Calculated properties

At the r2SCAN+rVV10 level, the In-Ga-Bi compound InGa2Bi2 in P4/mbm shows a mean Bader charge (In) of 0.25 e, a mean Bader charge (Ga) of -0.02 e and a mean Bader charge (Bi) of -0.10 e. At the r2SCAN level, Ti6C2O3N in C2/m shows a mean Bader charge (Ti) of 1.73 e, a mean Bader charge (C) of -2.06 e, a mean Bader charge (O) of -1.47 e and a mean Bader charge (N) of -1.86 e. At the r2SCAN+rVV10 level, C13H9N2O3ReS in P-1 shows a mean Bader charge (N) of -1.33 e, a mean Bader charge (H) of 0.08 e, a mean Bader charge (Re) of 1.51 e, a mean Bader charge (C) of 0.35 e, a mean Bader charge (O) of -1.22 e and a mean Bader charge (S) of -0.48 e. At the r2SCAN level, the titanium platinum selenide Ti6PtSe2 in P-62m shows a mean Bader charge (Ti) of 1.03 e, a mean Bader charge (Pt) of -2.68 e and a mean Bader charge (Se) of -1.75 e. At the r2SCAN level, Sr2Ag4Ga3Al in P-4m2 shows a mean Bader charge (Sr) of 1.40 e, a mean Bader charge (Ag) of -0.85 e, a mean Bader charge (Ga) of -0.10 e and a mean Bader charge (Al) of 0.87 e. According to r2SCAN, the Cu-Ir-Ga compound Cu2IrGa in P4/mmm has a mean Bader charge (Cu) of 0.12 e, a mean Bader charge (Ir) of -0.85 e and a mean Bader charge (Ga) of 0.62 e. According to r2SCAN+rVV10, C11H17F3N2O2 in P-1 has a mean Bader charge (C) of 0.47 e, a mean Bader charge (H) of 0.10 e, a mean Bader charge (O) of -1.22 e, a mean Bader charge (N) of -1.21 e and a mean Bader charge (F) of -0.68 e. At the r2SCAN+rVV10 level, the zinc vanadium telluride ZnV2Te4 in I4_1/amd shows a mean Bader charge (Zn) of 0.57 e, a mean Bader charge (V) of 1.17 e and a mean Bader charge (Te) of -0.73 e. According to r2SCAN+rVV10, ordered K0.5Na0.5Cl in R-3m has a mean Bader charge (K) of 0.84 e, a mean Bader charge (Na) of 0.89 e and a mean Bader charge (Cl) of -0.86 e. At the r2SCAN+rVV10 level, K2CuTaS4 in Fddd shows a mean Bader charge (K) of 0.84 e, a mean Bader charge (Cu) of 0.45 e, a mean Bader charge (Ta) of 1.96 e and a mean Bader charge (S) of -1.03 e. According to r2SCAN, Sr7Os4O19 in C2/m has a mean Bader charge (Sr) of 1.65 e, a mean Bader charge (Os) of 2.52 e and a mean Bader charge (O) of -1.14 e. At the r2SCAN+rVV10 level, the francium copper iodide Fr2CuI4 in P2_1/m shows a mean Bader charge (Fr) of 0.82 e, a mean Bader charge (Cu) of 0.49 e and a mean Bader charge (I) of -0.53 e. According to r2SCAN, the Mg-Nb-Zn compound Mg14NbZn in Amm2 has a mean Bader charge (Nb) of -5.03 e and a mean Bader charge (Zn) of -1.82 e. According to r2SCAN, the Ni-Cu-Zn compound NiCu3Zn2 in C2/m has a mean Bader charge (Ni) of -0.24 e, a mean Bader charge (Cu) of -0.05 e and a mean Bader charge (Zn) of 0.19 e. At the r2SCAN level, the calcium yttrium silicide CaYSi2 in Cmcm shows a mean Bader charge (Ca) of 1.32 e, a mean Bader charge (Y) of 1.39 e and a mean Bader charge (Si) of -1.35 e. At the r2SCAN level, RbGa3P6O20 in C222_1 shows a mean Bader charge (Rb) of 0.92 e, a mean Bader charge (Ga) of 2.15 e, a mean Bader charge (P) of 3.89 e and a mean Bader charge (O) of -1.54 e. According to r2SCAN, the Li-Ca-In compound Li4CaIn8 in I4/mmm has a mean Bader charge (Li) of 0.85 e, a mean Bader charge (Ca) of 1.37 e and a mean Bader charge (In) of -0.59 e. At the r2SCAN level, tavorite-type lithium titanyl phosphate shows a mean Bader charge (Li) of 0.92 e, a mean Bader charge (Ti) of 2.39 e, a mean Bader charge (P) of 3.89 e and a mean Bader charge (O) of -1.44 e. According to r2SCAN+U, CsPu2Cl11 in Ibam has a mean Bader charge (Cs) of 0.92 e, a mean Bader charge (Pu) of 2.31 e and a mean Bader charge (Cl) of -0.50 e. At the r2SCAN+rVV10 level, the sodium silver tin bromide NaAgSn2Br6 in R3 shows a mean Bader charge (Na) of 0.87 e, a mean Bader charge (Ag) of 0.54 e, a mean Bader charge (Sn) of 1.20 e and a mean Bader charge (Br) of -0.63 e. According to r2SCAN, BaPdP2O7 in Pnma has a mean Bader charge (Ba) of 1.74 e, a mean Bader charge (Pd) of 0.95 e, a mean Bader charge (P) of 3.86 e and a mean Bader charge (O) of -1.49 e. According to r2SCAN+rVV10, GeTaSe4 in C2/m has a mean Bader charge (Ge) of 0.91 e, a mean Bader charge (Ta) of 1.89 e and a mean Bader charge (Se) of -0.70 e. According to r2SCAN+rVV10, Ca3GaSb3 in Cmce has a mean Bader charge (Ca) of 1.43 e, a mean Bader charge (Ga) of 0.07 e and a mean Bader charge (Sb) of -1.45 e. According to r2SCAN+rVV10, the francium silver bromide Fr2AgBr4 in I4/mmm has a mean Bader charge (Fr) of 0.85 e, a mean Bader charge (Ag) of 0.66 e and a mean Bader charge (Br) of -0.59 e. At the r2SCAN level, the Sc-Co-Ga compound Sc3Co2Ga4 in C2/m shows a mean Bader charge (Sc) of 1.55 e, a mean Bader charge (Co) of -0.70 e and a mean Bader charge (Ga) of -0.81 e. At the r2SCAN+U level, red bronze KMo3O9 shows a mean Bader charge (K) of 0.91 e, a mean Bader charge (Mo) of 2.74 e and a mean Bader charge (O) of -1.02 e. At the r2SCAN level, Hf2CP in P6_3/mmc shows a mean Bader charge (Hf) of 1.91 e, a mean Bader charge (C) of -2.19 e and a mean Bader charge (P) of -1.62 e. At the r2SCAN level, Heusler TiMnCo2 in Fm-3m shows a mean Bader charge (Ti) of 1.39 e, a mean Bader charge (Mn) of 0.28 e and a mean Bader charge (Co) of -0.83 e. According to r2SCAN+rVV10, CsBaAs3 in C2/m has a mean Bader charge (Cs) of 0.73 e, a mean Bader charge (Ba) of 1.32 e and a mean Bader charge (As) of -0.69 e. At the r2SCAN level, the calcium cobalt ruthenium arsenide CaCoRuAs2 in I-4m2 shows a mean Bader charge (Ca) of 1.45 e, a mean Bader charge (Co) of 0.06 e, a mean Bader charge (Ru) of -0.29 e and a mean Bader charge (As) of -0.61 e. According to r2SCAN+rVV10, the strontium lanthanum bismuth nitride Sr2La4Bi3N2 in I4/mmm has a mean Bader charge (Sr) of 1.41 e, a mean Bader charge (La) of 1.53 e, a mean Bader charge (Bi) of -1.79 e and a mean Bader charge (N) of -1.80 e. At the r2SCAN+U level, La4Cu2ZnMoO12 in C2/m shows a mean Bader charge (La) of 2.20 e, a mean Bader charge (Cu) of 1.11 e, a mean Bader charge (Zn) of 1.27 e, a mean Bader charge (Mo) of 2.79 e and a mean Bader charge (O) of -1.26 e.